First-principles data

Calculations on CaBe13 in Fm-3c with DFT (r2SCAN) yield a R at λ = 450 nm of 49 %, a R at λ = 550 nm of 59 %, a R at λ = 633 nm of 56 % and a R at λ = 650 nm of 57 %.
Calculations on Ba₂PtSi in P2₁/m with DFT (r2SCAN) yield a R at λ = 450 nm of 39 %, a R at λ = 550 nm of 39 %, a R at λ = 633 nm of 41 % and a R at λ = 650 nm of 42 %.
Calculations on Cu₄GaZr in F4̄3m with DFT (r2SCAN) yield a R at λ = 450 nm of 62 %, a R at λ = 550 nm of 71 %, a R at λ = 633 nm of 72 % and a R at λ = 650 nm of 72 %.
Calculations on ordered PdGe₀.₅Si₀.₅ in Pmc2₁ with DFT (r2SCAN) yield a R at λ = 450 nm of 54 %, a R at λ = 550 nm of 52 %, a R at λ = 633 nm of 51 % and a R at λ = 650 nm of 51 %.
With DFT (r2SCAN), we obtain for Au₂HfZn in Fm3̄m a R at λ = 450 nm of 45 %, a R at λ = 550 nm of 52 %, a R at λ = 633 nm of 46 % and a R at λ = 650 nm of 51 %.
With DFT (r2SCAN), we obtain for La2Ir4AuGe3 in P-4m2 a R at λ = 450 nm of 52 %, a R at λ = 550 nm of 48 %, a R at λ = 633 nm of 53 % and a R at λ = 650 nm of 54 %.
Calculations on Ag₅Au₇ in C2/m with DFT (r2SCAN) yield a R at λ = 450 nm of 39 %, a R at λ = 550 nm of 86 %, a R at λ = 633 nm of 93 % and a R at λ = 650 nm of 93 %.
Calculations on Cu3Sn in Pm-3m with DFT (r2SCAN) yield a R at λ = 450 nm of 54 %, a R at λ = 550 nm of 77 %, a R at λ = 633 nm of 83 % and a R at λ = 650 nm of 83 %.
Calculations on Al₇Cu₂La₂Y in R3̄m with DFT (r2SCAN) yield a R at λ = 450 nm of 63 %, a R at λ = 550 nm of 63 %, a R at λ = 633 nm of 63 % and a R at λ = 650 nm of 63 %.
With DFT (r2SCAN), we obtain for Ag₂Ga₈Zn in C2/m a R at λ = 450 nm of 76 %, a R at λ = 550 nm of 73 %, a R at λ = 633 nm of 73 % and a R at λ = 650 nm of 73 %.
With DFT (r2SCAN), we obtain for Ca3Pd3Cu2 in Cmcm a R at λ = 450 nm of 42 %, a R at λ = 550 nm of 50 %, a R at λ = 633 nm of 54 % and a R at λ = 650 nm of 55 %.
With DFT (r2SCAN), we obtain for Nb3VRu in C2/m a R at λ = 450 nm of 59 %, a R at λ = 550 nm of 62 %, a R at λ = 633 nm of 65 % and a R at λ = 650 nm of 65 %.
Calculations on MgPd₅Y₄ in P4/mmm with DFT (r2SCAN) yield a R at λ = 450 nm of 40 %, a R at λ = 550 nm of 50 %, a R at λ = 633 nm of 59 % and a R at λ = 650 nm of 62 %.
With DFT (r2SCAN), we obtain for Y3PdO in Cmcm a R at λ = 450 nm of 34 %, a R at λ = 550 nm of 53 %, a R at λ = 633 nm of 57 % and a R at λ = 650 nm of 56 %.
Calculations on CuGe₂LaPt in P4/nmm with DFT (r2SCAN) yield a R at λ = 450 nm of 41 %, a R at λ = 550 nm of 48 %, a R at λ = 633 nm of 47 % and a R at λ = 650 nm of 46 %.
With DFT (r2SCAN), we obtain for NiRh₅V₂ in I4/mmm a R at λ = 450 nm of 74 %, a R at λ = 550 nm of 75 %, a R at λ = 633 nm of 74 % and a R at λ = 650 nm of 73 %.
Calculations on Ga₂LaMg₄ in P4₂/mnm with DFT (r2SCAN) yield a R at λ = 450 nm of 61 %, a R at λ = 550 nm of 63 %, a R at λ = 633 nm of 67 % and a R at λ = 650 nm of 67 %.
Calculations on Ge₄Ni₄Sc₃ in Immm with DFT (r2SCAN) yield a R at λ = 450 nm of 49 %, a R at λ = 550 nm of 51 %, a R at λ = 633 nm of 50 % and a R at λ = 650 nm of 50 %.
With DFT (r2SCAN), we obtain for BPt₂Rh in Cm a R at λ = 450 nm of 56 %, a R at λ = 550 nm of 61 %, a R at λ = 633 nm of 65 % and a R at λ = 650 nm of 66 %.
Calculations on AuInPd₃ in Cmcm with DFT (r2SCAN) yield a R at λ = 450 nm of 52 %, a R at λ = 550 nm of 57 %, a R at λ = 633 nm of 60 % and a R at λ = 650 nm of 60 %.
Calculations on AlLaMg₂ in Cmcm with DFT (r2SCAN) yield a R at λ = 450 nm of 66 %, a R at λ = 550 nm of 64 %, a R at λ = 633 nm of 65 % and a R at λ = 650 nm of 65 %.
With DFT (r2SCAN), we obtain for HfP₄Sc₃ in Cmmm a R at λ = 450 nm of 41 %, a R at λ = 550 nm of 39 %, a R at λ = 633 nm of 36 % and a R at λ = 650 nm of 35 %.
With r2SCAN+rVV10, we obtain for RuSb₂Te in Immm a R at λ = 450 nm of 51 %, a R at λ = 550 nm of 51 %, a R at λ = 633 nm of 49 % and a R at λ = 650 nm of 49 %.
With DFT (r2SCAN), we obtain for Nb2Co2Pd in P4/mbm a R at λ = 450 nm of 57 %, a R at λ = 550 nm of 54 %, a R at λ = 633 nm of 55 % and a R at λ = 650 nm of 55 %.
Calculations on In₅RhYb in P4/mmm with DFT (r2SCAN) yield a R at λ = 450 nm of 63 %, a R at λ = 550 nm of 61 %, a R at λ = 633 nm of 64 % and a R at λ = 650 nm of 64 %.
With DFT (r2SCAN), we obtain for ScHf5 in P-62m a R at λ = 450 nm of 55 %, a R at λ = 550 nm of 58 %, a R at λ = 633 nm of 50 % and a R at λ = 650 nm of 49 %.
With DFT (r2SCAN), we obtain for CoMn₆Ni in P4/mmm a R at λ = 450 nm of 56 %, a R at λ = 550 nm of 64 %, a R at λ = 633 nm of 63 % and a R at λ = 650 nm of 63 %.
With DFT (r2SCAN), we obtain for CuNi₄Zn₃ in R3̄m a R at λ = 450 nm of 44 %, a R at λ = 550 nm of 58 %, a R at λ = 633 nm of 63 % and a R at λ = 650 nm of 64 %.
Calculations on AuBNi₃Y in P6/mmm with DFT (r2SCAN) yield a R at λ = 450 nm of 49 %, a R at λ = 550 nm of 56 %, a R at λ = 633 nm of 59 % and a R at λ = 650 nm of 59 %.
With DFT (r2SCAN), we obtain for Ba2Au7Al12 in P-6 a R at λ = 450 nm of 60 %, a R at λ = 550 nm of 60 %, a R at λ = 633 nm of 62 % and a R at λ = 650 nm of 63 %.
Calculations on ScMgRh2 in Fm-3m with DFT (r2SCAN) yield a R at λ = 450 nm of 45 %, a R at λ = 550 nm of 52 %, a R at λ = 633 nm of 52 % and a R at λ = 650 nm of 57 %.
Calculations on Si₂Zr in Cmmm with DFT (r2SCAN) yield a R at λ = 450 nm of 52 %, a R at λ = 550 nm of 52 %, a R at λ = 633 nm of 55 % and a R at λ = 650 nm of 56 %.